First-principles data

I₅Li₂Rb₃ (Immm) by HSE06 -> calculated minimum direct band gap 4.510 eV
HoNaSe₂ (R3̄m), (101̄1) surface plane, terminated by a half-occupied layer of Na, with Se beneath, from the bulk band edges by r2SCAN+rVV10 (remark: 4f levels left out) -> surface electron affinity 3.00 eV
Co5Al4 (I4/mmm), double counting: fixed, bands: pbesol, kelvin: 300 by PBEsol+DMFT at 300 K with a fixed double counting, paramagnetic -> DMFT-calculated electronic gap of the paramagnet 0.0 eV, mass enhancement m*/m from DFT+DMFT 2.57, γ_DMFT per f.u. 64.2 mJ/(mol K²), largest screened local moment along one axis from paramagnetic DMFT 0.58 μ_B, highest DMFT-calculated instantaneous local moment along the quantization axis 1.50 μ_B
CaBi2 (I41/amd) by r2SCAN+rVV10 -> CIELAB lightness L* 83, a* 0.00, CIE 1976 b* coordinate 5, CIELAB chroma 5
HfTi₂Zn₃ (P4/mmm) by r2SCAN -> frequency of the lowest Γ-point optical mode (negative values denote imaginary frequencies) 100.6 1/cm
(AgₓCu₁₋ₓ)₂CdGeS₄ (x = 0.625) (Pmn2₁), chemically disordered alloy by r2SCAN -> formation energy per atom -0.47 eV/atom
Al₁₂Dy₃Ru₄ (P6₃/mmc) by r2SCAN -> mean net atomic charge of Dy from Bader analysis 1.40 e, mean net atomic charge of Ru from Bader analysis -4.53 e, mean net atomic charge of Al from Bader analysis 1.16 e
CeNpSSe₂ (Cmcm) by r2SCAN+rVV10 -> magnetic moment 1.00 μB per atom
Se₄SnTe (C2/m) by r2SCAN + SOC (remark: The undoped crystal's own electrons and holes change the coefficient by 10 μV/K or more up to 10¹⁸ per cm³ at 300 K, up to 10¹⁹ at 600 K and up to 10²⁰ at 900 K, and the second set's often at heavier doping and lower temperature too. Those values, of which some even have their sign reversed, hang on the gap, and on giving electrons and holes the same relaxation time. r2SCAN usually makes a gap too narrow. HSE06 gives these bands a gap of 0.47 eV) -> Seebeck coefficient α at 300 K without doping -56 uV/K, Seebeck coefficient α at 600 K without doping -41 uV/K, Seebeck coefficient α at 900 K without doping -39 uV/K
Cu₂GaHf (P6₃/mmc) by r2SCAN+rVV10 -> crystal density 10.62 g/cm^3, decomposition energy ΔEd (compound minus competing phases) 25 meV per atom, E_coh 4.83 eV/atom, N(EF) 0.37 per eV per atom
Ba2CuAu (R3m) by r2SCAN+rVV10 -> electronic density of states N(EF) with SO coupling 0.52 per eV per atom
hexagonal CdSe by r2SCAN -> temperature coefficient of the band gap at 300 K -0.40 meV/K, band gap ZPR -58 meV, band-gap renormalisation ΔEg at T = 300 K -153 meV, temperature-induced bandgap shift from 0 K to 300 K -95 meV, average high-frequency dielectric constant ε∞ 6.40 [measured: electronic permittivity 6.1 (wurtzite, directional average)]